Simulation summary

r²SCAN shifted to the HSE06 gap with spin–orbit coupling run on ordered PbBr0.5Cl1.5 (space group No. 156) finished: n(0) = 2.12, electronic dielectric constant = 4.50, RI at 589 nm = 2.23, Δn (long-wavelength limit) = 0.130, double refraction for 589 nm light = 0.151, Abbe value = 14
HSE run on NaCl-type lithium hydride, Mg dopant on a Li site (remark: further charges may be stable) finished: ε(0/+) − Ev = 3.95 eV, Ec − ε(0/+) = 0.02 eV
r²SCAN+rVV10 run on W6AlGe (space group No. 200) finished: E_f = 0.02 eV atom⁻¹
r²SCAN+U run on Na2LaTi2RuO9 (space group No. 165) finished: calculated density = 5.12 g cm⁻³, formation energy ΔEcp relative to the most competing phases = 15 meV per atom
r²SCAN run on Sr5SnGe2 (space group No. 140) finished: NN Ge–Ge separation = 2.65 Å, nearest-neighbour Sr–Ge distance = 3.27 Å, nearest-neighbour Sr–Sn distance = 3.56 Å
r²SCAN+rVV10 run on C5H9N2O8Tb (space group No. 20) finished: E_f = -1.09 eV atom⁻¹
r²SCAN+rVV10 run on a-Al0.82Zr0.13Ta0.05O1.615 (remark: a learned potential made the glass) finished: harmonic phonon specific heat at 500 K = 0.797 J g⁻¹ K⁻¹, harmonic phonon specific heat at 600 K = 0.837 J g⁻¹ K⁻¹
r²SCAN run on V3MoFe2 (space group No. 123) finished: worst-axis resistivity scaling figure of merit ρ0 × λ = 8.61 ×10⁻¹⁶ Ω m², transport spin polarization = -13 %
r²SCAN run on OsAsSe (space group No. 14) finished: principal component of the electric field gradient at the arsenic site = 26.5 ×10²¹ V/m², As quadrupolar asymmetry parameter ηQ = 0.11, As quadrupolar coupling magnitude = 199 MHz, highest nuclear quadrupole resonance frequency of arsenic = 99.7 MHz, principal component of the electric field gradient at the selenium site = -7.57 ×10²¹ V/m², Se quadrupolar asymmetry parameter ηQ = 0.24
r²SCAN+D3(BJ) run on Bi3SbS3Te3 (space group No. 6) finished: lowest zone-center optical phonon frequency (negative if imaginary) = -54.12 cm^-1
r²SCAN shifted to the HSE06 gap run on LiCaPuF8 (space group No. 5) finished: n(0) = 1.65, electronic dielectric constant = 2.71, RI at 589 nm = 1.68, Δn (long-wavelength limit) = 0.061, double refraction for 589 nm light = 0.071, Abbe value = 21
r²SCAN+rVV10 run on CaIn2Se4 (space group Cmcm) finished: E_f = -1.11 eV atom⁻¹
r²SCAN run on CaBe3O4(20-23) (space group No. 190) finished: E_surf = 1.13 J/m²
r²SCAN+rVV10 run on La2PNSe4 (space group No. 67) finished: calculated density = 5.66 g cm⁻³, formation energy ΔEcp relative to the most competing phases = 317 meV per atom, cohesive energy = 4.76 eV atom⁻¹, density of states at the Fermi level = 0.28 per eV per atom
r²SCAN run on FeAsSe (space group No. 14) finished: Froehlich coupling parameter of the electron polaron = 0.396, polaron binding energy for electrons = 17 meV, e⁻ polaron eff. mass = 2.8 m0, hole Fröhlich coupling constant = 0.439, hole polaron binding energy = 19 meV, m* (hole polaron) = 2.9 m0
HSE06+D3 run on C20H14S2 (space group No. 14), at 1 GPa finished: distance from C to its farthest first-shell neighbor = 1.482 Å, ΔV/V0 = -7.101 %
r²SCAN-L run on KAg2SbS3 (space group No. 2) finished: unit-cell parameter a = 6.799 Å, lattice constant b = 9.480 Å, c = 10.955 Å, unit-cell parameter α = 91.05 degrees, β = 93.17 degrees, lattice angle γ = 90.31 degrees
r²SCAN shifted to the HSE06 gap run on double perovskite Sr2CaOsO6 finished: n(0) = 2.94, electronic dielectric constant = 8.65, Δn (long-wavelength limit) = 0.976, double refraction for 589 nm light = 3.000, lowest photon energy with direct absorption coefficient α_dir ≥ 1 μm⁻¹ = 1.35 eV
HSE run on LiLuAg2P2 (space group No. 164) finished: volume = 17.2 A^3/atom
r²SCAN+rVV10 run on amorphous Zr79Si21 oxide (remark: a learned potential made the glass) finished: mean Born effective charge of oxygen = -2.40 e, mean Born effective charge of silicon = 3.57 e, mean Born effective charge of zirconium = 5.11 e
HSE run on TlTaSi3O9 (space group P-6c2) finished: theoretical minimum direct band gap = 5.72 eV, theoretical E_gap with SO coupling = 5.54 eV, theoretical lowest direct energy gap with spin–orbit effects = 5.56 eV
r²SCAN run on Cu2ZnSnS4 (space group Pmn21) finished: root-mean-square displacement of copper atoms along a at 298 K = 0.125 Å, rms vibrational amplitude of Cu in the b direction at 298 K = 0.125 Å, u_rms,∥c(Cu, 298 K) = 0.119 Å, root-mean-square displacement of zinc atoms along a at 298 K = 0.107 Å, rms vibrational amplitude of Zn in the b direction at 298 K = 0.108 Å, u_rms,∥c(Zn, 298 K) = 0.106 Å
r²SCAN run on Zr2PtNiSi4 (space group No. 36), +0.75% biaxial strain in the (001) plane finished: distance from Si to its farthest first-shell neighbor = 3.049 Å, out-of-plane strain ε⊥ for the (001) orientation = -0.674 %
r²SCAN+rVV10 run on gamma-indium(III) selenide, at 300 K finished: median mean free path of heat carriers = 67 nm, median group velocity of heat-carrying phonons = 1.5 km s⁻¹, median lifetime of heat-carrying phonons = 40 ps
r²SCAN run on Mn3B(001) (space group No. 86) finished: work function Φ = 4.65 eV
r²SCAN run on CaZnSn (space group No. 194) finished: G-modulus = 36 GPa, modulus of elasticity in tension = 86 GPa
OFR2 run on B4Al2PSb5 (space group No. 156) finished: E_f = 0.16 eV atom⁻¹
r²SCAN run on Ta4VMo3 (space group No. 47) finished: V spin moment magnitude (with SOC) = 1.48 Bohr magnetons
r²SCAN+rVV10 run on TlPbPmBr6 (space group No. 163) (remark: 4f levels left out) finished: formation energy relative to the convex hull = 62 meV per atom, calculated density = 5.06 g cm⁻³, DFT+SOC formation energy = -1.440 eV atom⁻¹
r²SCAN run on substitutional Sn on the Si site at the type-B NiSi2/Si(111) interface, 1.95×10¹⁴ per cm² (remark: an idealized interface; this method failed its lab check) finished: electron barrier height = 0.59 eV, ΦBp = 0.19 eV
r²SCAN run on Li3Ni4Ge2 (space group No. 164) finished: K0 = 110 GPa
r²SCAN run on Ga2SSe2 (space group No. 109) finished: hole effective mass mh* harmonically averaged over directions = 0.450 m0